DFT results

MACE-MPA-0 (machine-learned potential) gives rhombohedral GaAgPdBa (R3m) a unit cell volume (hexagonal axes) of 310.3 Å³ and a number of formula units Z of 3.